Simulation summary

Within HSE06 hybrid DFT, GaAl2N2As (space group P3m1) (-0.75% biaxial strain in the (10-10) plane) is found to have an electronic DOS in a window of about ±0.4 eV centered on the Fermi energy of 0.075 states/eV per atom. A substitutional Mg impurity at the Cu site (Mg$_\text{Cu}$) in Cu1 Na1 S3 Ti1 (space group Pnma, #62) (in the growth that favours it most) was studied in r²SCAN with HSE06 band edges, where its formation energy in the +1 charge state with the Fermi level at the valence band maximum equals 0.56 eV and its formation energy in the 0 charge state with the Fermi level at the valence band maximum equals 1.39 eV. Fe1 In5 (space group I4/mcm, #140) was studied in DFT (PBEsol), where its electronic DOS in a window of about ±0.4 eV centered on the Fermi energy equals 0.664 states/eV per atom, its electron spin polarization in an energy window around E$_{F}$ equals -46.37 %, its G$_{VRH}$ equals 23.42 GPa, its modulus of elasticity (Hill average) equals 62.17 GPa, its C$_{11}$ equals 89.42 GPa and its C$_{12}$ equals 39.61 GPa. Mg4 Sc1 Y1 (space group Immm, #71) was studied in r2SCAN meta-GGA, where its avg. Bader vol. (Y) equals 25.1 Å^3, its avg. Bader vol. (Sc) equals 23.9 Å^3 and its avg. Bader vol. (Mg) equals 19.8 Å^3. A complex of a substitutional Si impurity at the Al site and an As vacancy defect (Si$_\text{Al}$–Vac$_\text{As}$) in zinc-blende aluminium arsenide (space group F-43m, #216) was studied in r2SCAN meta-GGA (remark: Si_Al–v_As can rearrange into a lower defect), where its metastable ε(+1/+2) − E$_{v}$ equals 0.68 eV and its metastable ε(0/+1) − E$_{v}$ equals 0.72 eV. Within HSE12s, Au2 Ga1 Pt1 Sc4 (space group R-3m, #166) is found to have an average volume per atom of 19 Å³ per atom. Au5 Cu1 Zn8 (space group I-4, #82) was studied in r2SCAN meta-GGA, where its calculated E$_{g}$ (with SOC) equals 0.00 eV. Ca1 Pd5 Sb3 (space group Cmcm, #63) was studied in r2SCAN meta-GGA, where its real part of the dielectric function at 633 nm equals -6.6 and its dielectric loss factor ε″ at 633 nm wavelength equals 16. A neutral Lu vacancy defect (Vac$_\text{Lu}$) in LuNi$_{2}$ Laves phase (Lu-rich) was studied in r2SCAN meta-GGA, where its ΔE$_{f}$ equals 1.1 eV. Within r²SCAN+U, Fe1 Li4 O6 Sb1 (space group C2, #5) is found to have a maximum atomic magnetic moment μ$_{max}$ of 4.00 Bohr magnetons, a μ_0M_s of 0.00 T and an energy by which FM order is favored over the best competing order of -2 meV per magnetic atom. Within r²SCAN+SOC, holes in In1 O3 Sc1 (space group P6$_{3}$/mmc, #194) is found to have a max. power factor/τ (T = 300 K) of 42 ×10¹⁰ W/(m K² s). C1 I3 Li1 N2 Sr2 (space group Fd-3m, #227) was studied in r2SCAN meta-GGA, where its static ε$_{r}$ equals 11. Br6 Ir1 Pd1 (space group C2/m, #12) was studied in r²SCAN+rVV10, where its average volume per atom equals 27 Å³ per atom. Within r2SCAN meta-GGA, Ca1 Hf3 N4 (space group P6$_{3}$/mmc, #194) is found to have a principal EFG component V$_{zz}$ at the Ca site of -3.76 ×10²¹ V/m², a η of the EFG at Ca of 0.00, an unsigned quadrupole coupling constant (QCC) of Ca of 3.71 MHz and a highest nuclear quadrupole resonance frequency of calcium of 0.794 MHz. Within r²SCAN+rVV10, the interface between TiN (001) and MgSiN$_{2}$ (010) (remark: this method failed its lab check) is found to have a separation work of 1.23 J/m2, a W$_{adh}$ (upper limit 2 × metal surface energy) of 1.23 J/m2 and a Young's contact angle of 108 degrees. Within TASK, Ruddlesden-Popper Ba2SnO4 (space group I4/mmm) (+2% uniaxial strain along [110]) (remark: doubtful) is found to have a hole effective mass (harmonic mean over directions) of 1.982 m_e. Within r2SCAN meta-GGA, Ag1 Cu2 Pt9 (space group P4/mmm, #123) is found to have a worst-axis resistivity scaling figure of merit ρ$_{0}$ × λ of 8.23 ×10⁻¹⁶ Ω m². Within HSE06 hybrid DFT, D019 Ni$_{3}$Sn (-1.6% biaxial strain in the (10-10) plane) is found to have an electronic DOS in a window of about ±0.2 eV centered on the Fermi energy of 0.321 states/eV per atom, a strain energy of 6.746 meV atom⁻¹ and a mean in-plane stress σ$_{∥}$ (positive = tensile) of -5.541 GPa. Within r²SCAN with HSE06 band edges, Au on amorphous SiO2 (remark: a learned potential made the glass; doubtful) is found to have a p-type Schottky barrier of 4.34 eV. Ca1 Cu3 Ti2 (space group P4/mmm, #123) was studied in PBEsol+DMFT, where its largest screened d-shell local moment in the paramagnetic phase equals 0.489 Bohr magnetons, its instantaneous d-shell moment (maximum over sites) equals 1.734 Bohr magnetons and its mass enhancement m*/m equals 1.366. the In1 O9 Ta3 (001) surface (space group P2$_{1}$/m, #11) was studied in r2SCAN meta-GGA, where its surface energy γ equals 1.1 J/m2. Within r2SCAN meta-GGA, Ba3 Sr1 (space group P-6m2, #187) is found to have a number of electrons in occupied 5p states per Ba atom of 6.0 and a Ba 5p-band center vs. E$_{F}$ (occupied states) of -14.66 eV. Within DFT (PBEsol), Ge2 Se3 Sn4 Te3 (space group P2/m, #10) is found to have a formation enthalpy of -0.3 eV/atom. Bi1 Na1 O6 Y2 (space group R3, #146) was studied in r²SCAN shifted to the HSE06 gap, where its refractive index for 589 nm light polarised normal to the c axis equals 2.04 and its RI at 589 nm (along c) equals 2.00. Within r2SCAN meta-GGA, Pd1 Rh1 V1 (space group Cmcm, #63) is found to have an elastic stiffness C11 of 345 GPa, an elastic stiffness C12 of 170 GPa, an elastic stiffness C13 of 148 GPa, an elastic stiffness C22 of 331 GPa, an elastic stiffness C23 of 148 GPa and an elastic stiffness C33 of 357 GPa. Within r2SCAN meta-GGA, Cu2 Sr1 Y1 (space group P4/mmm, #123) is found to have a Fermi-level density of states of 0.90 per eV per atom. Within r2SCAN meta-GGA, C3 O1 Zr4 (space group Cmmm, #65) is found to have a first-neighbor distance r(Zr–C) of 2.29 Å and a first-neighbor distance r(Zr–O) of 2.36 Å. Within HSE06 hybrid DFT, a complex of a substitutional N impurity at the P site and a substitutional S impurity at the P site (N$_\text{P}$–S$_\text{P}$) in zinc-blende gallium(III) phosphide (remark: the host may rearrange around N_P–S_P(-1)) is found to have a binding energy of the complex for n-type limit, E$_{F}$ = E$_{c}$ (positive = bound) of 0.71 eV. Within r2SCAN meta-GGA, CaY2Sc (space group P4/mmm) is found to have a Weiss temperature of -297 K, a bandwidth of the spin-wave dispersion of 561 meV and a maximum spin-wave velocity of 150 km s⁻¹. Within r2SCAN meta-GGA, LaGeSi (space group Imma) is found to have a bulk elastic modulus of 75 GPa. Within r2SCAN meta-GGA, Ag1 La2 Rh4 Sb3 (space group P-4m2, #115) is found to have a number of electrons in occupied 5d states per La atom of 2.1, a La 5d-band center vs. E$_{F}$ (occupied states) of -2.50 eV, a number of electrons in occupied 4f states per La atom of 0.2, a La 4f-band center vs. E$_{F}$ (occupied states) of -1.76 eV, a number of electrons in occupied 4d states per Rh atom of 8.5 and a Rh 4d-band center vs. E$_{F}$ (occupied states) of -2.50 eV. Within DFT (PBEsol), zircon-type lanthanum orthovanadate is found to have a mean κ$_{lat}$ (T = 300 K) of 7.705 W/m·K, a phonon thermal conductivity perpendicular to the c-axis at 300 K of 6.829 W/m·K, a c-axis κ$_{lat}$ at 300 K of 9.458 W/m·K and an isotopically pure lattice thermal conductivity κ$_{pure}$ at 300 K, averaged over x, y and z of 7.711 W/m·K.